DFT results

Formula & Space group & Functional & Superconducting gap Δ neglecting 4f magnetic moments [meV] & Superconducting gap spread without 4f moments [%] & London penetration depth λL without 4f magnetic moments [nm] & Coherence length in the absence of 4f local moments [nm] & Electronic specific heat coefficient γ including electron-phonon enhancement [mJ/(K² mol of formula units)] & N_↑(EF) + N_↓(EF) [per eV per atom] \\
\hline
B2PrRh3 & P6/mmm & r²SCAN & 1.0 & 73 & 54 & 54 & 14 & 0.54 \\